Simulation summary

* WCr (space group P4/nmm): PBEsol+DMFT electronic heat capacity coefficient γ 3.498 mJ/(mol K²)